Cs<sub>2</sub>TlScS<sub>4</sub> [Fddd]
functional: r2SCAN+rVV10
average Bader volume of Cs: 40.5 Å3
average Bader volume of Tl: 24.1 Å3
average Bader volume of Sc: 11.3 Å3
average Bader volume of S: 38.0 Å3

Cs<sub>4</sub>VTe<sub>4</sub> [P4<sub>2</sub>/nmc]
functional: r2SCAN+rVV10
average Bader volume of Cs: 43.2 Å3
average Bader volume of V: 13.1 Å3
average Bader volume of Te: 59.4 Å3